formula, symmetry, case, method, remark, result
Nb0.75Ti2.25Se4, P63/m, random alloy, DFT-r2SCAN, -, mean nearest-neighbour Nb–Se distance 2.65 Å; mean nearest-neighbour Ti–Se distance 2.60 Å
K3Cm(PO4)2, P21/m, -, DFT-r2SCAN, -, K 3p orbital occupancy per atom 6.0; VBM-referenced center of mass of the occupied K 3p partial DOS -11.72 eV; occupation number n_6d per Cm atom 1.2; center of gravity of occupied Cm 6d states relative to the valence band edge Ev -3.65 eV; occupation number n_5f per Cm atom 7.1; center of gravity of occupied Cm 5f states relative to the valence band edge Ev -0.63 eV
GaCuGeTe4, No. 82, -, DFT-HSE06, -, net magnetization 0.00 Bohr magnetons per atom
tin monoxide, No. 29, -, r²SCAN and r²SCAN+rVV10, signs depend on the cell's orientation, 23 component of the linear electro-optic tensor r -1.50 pm/V; 33 component of the linear electro-optic tensor r -1.46 pm/V; 13 component of the linear electro-optic tensor r -0.80 pm/V; 42 component of the linear electro-optic tensor r -0.36 pm/V; 51 component of the linear electro-optic tensor r -0.28 pm/V
inverse spinel MgGa2O4, Imma, Li on Mg's site, r²SCAN with HSE06 band edges, further charges may be stable, emission linewidth at 300 K for electron capture by the 0 charge state 0.69 eV
CuV, No. 221, on the lattice of VRu, PET-OMat-S (machine-learned potential), without LO-TO splitting, maximum zone-center phonon frequency (no LO-TO splitting) 189 cm⁻¹
Ni2Co2GeSi3(110), No. 42, 6.6 Å film, DFT-PBEsol, -, density of states within about 0.2 eV of the Fermi energy 0.639 states/eV per atom; spin polarization near the Fermi level -2.52 %
Ca2Na2CsF7, No. 139, -, r²SCAN shifted to the HSE06 gap, -, long-wavelength limit of the optical refractive index n∞ 1.43; ion-clamped dielectric constant 2.04; RI at 589 nm 1.43; long-wavelength Δn 0.002; double refraction for 589 nm light 0.002; νd 93
NpCuPO, P4/nmm, "(100) surface, 5.6 Å film", optPBE-vdW, doubtful: it includes the strain energy of another functional's geometry, surface energy per unit area 1.54 J/m²
W2TeSe3, No. 6, -, r²SCAN+rVV10, -, Vzz(Te) 42.7 ×10²¹ V/m²; quadrupole asymmetry parameter for tellurium 0.69
cesium magnesium fluoride, No. 221, holes, r²SCAN + spin-orbit coupling, -, thermoelectric power at 300 K and a carrier density of 1e+18 cm⁻³ 715 uV/K; thermoelectric power at 300 K and a carrier density of 1e+19 cm⁻³ 517 uV/K; thermoelectric power at 300 K and a carrier density of 1e+20 cm⁻³ 324 uV/K; thermoelectric power at 300 K and a carrier density of 1e+21 cm⁻³ 164 uV/K
PdTa, No. 129, -, the RPA on the volume (on r²SCAN's orbitals), -, volume in the random-phase approximation 16.22 Å³/atom
potassium perruthenate, No. 88, -, DFT-r2SCAN, -, Vzz(K) -0.182 ×10²¹ V/m²; quadrupole asymmetry parameter for potassium 0.00; magnitude of the K quadrupole coupling constant 0.265 MHz; highest NQR transition frequency for K 0.132 MHz; Vzz(Ru) -12.8 ×10²¹ V/m²; quadrupole asymmetry parameter for ruthenium 0.00
Li3KGeO4, No. 2, -, DFT-r2SCAN, -, hole effective mass at 21° from [1−11] 5.4 m_0; valence-band hole effective mass at an angle of 18° to the reciprocal axis a* 6.0 m_0; hole effective mass at 7° from [011] 6.9 m_0
Zn5Sr, No. 63, -, DFT-r2SCAN, -, DOS at the Fermi level 0.36 per eV per atom
RbCs3Fr2H6, No. 8, -, DFT-PBEsol, doubtful, directionally averaged hole effective mass (harmonic mean) 0.617 m_0
scheelite hafnium germanate, -, -, DFT-r2SCAN, -, mean linear CTE at 300 K 4.7 ppm/K; mean coefficient of linear thermal expansion from 300 to 1000 K 6.0 ppm/K; fully quasi-harmonic thermal expansion coefficient at 300 K 4.8 ppm/K; average Gruneisen parameter at 300 K 1.13; thermal pressure coefficient at 300 K 3.2 MPa/K; ΔVZP/V_static 0.62 % of volume
Rb2GeH2, P-1, "wavelength: 555, thickness: 200", DFT-r2SCAN, -, redness (a*) -1; CIE 1976 colour parameter b* -1; C* value in CIELAB colour space 1; flat-surface absorptance averaged over the solar spectrum 73 %; hyperbolic bandwidth 0.20 eV
HfVSi, P4/nmm, -, DFT-r2SCAN, -, electron–phonon coupling constant λ 0.19; percentage of the electron-phonon coupling constant λ from the three lowest branches 20 %; superconducting transition temperature 0.00 K; superconducting Tc from anisotropic theory 0.00 K; renormalized Sommerfeld coefficient γ0(1 + λep) 3.1 mJ/(K² mol of formula units); D(EF) including both spins 0.37 per eV per atom
CuYbSi, No. 194, -, DFT-r2SCAN, -, d ln M/d ln V -1.96; hydrostatic bulk modulus 71.3 GPa
Fe13Si2, No. 2, -, DFT-r2SCAN, -, Fe 3d contribution to N(EF) in states per eV per Fe atom 0.43; Si 3p contribution to N(EF) in states per eV per Si atom 0.22
Al2CS, No. 164, -, DD-r²SCANH, -, "bandgap difference (lowest direct − fundamental, DD-r2SCANH) 0.68 eV"
Pd3Tl2S2, R-3m, "(0001) surface, ending in half a plane of Tl over S", DFT-r2SCAN, -, mean of the two principal surface stresses (tension positive) 0.8 N/m
V6CoSe2, P-62m, -, MACE-MPA-0 (machine-learned potential), -, elastic stiffness constant C44 72.26 GPa; polycrystalline Poisson's ratio ν (Hill average) 0.343; longitudinal sound speed in the polycrystalline material 5.550 km s⁻¹; vt (polycrystal) 2.711 km s⁻¹; θD from elastic constants 383.7 K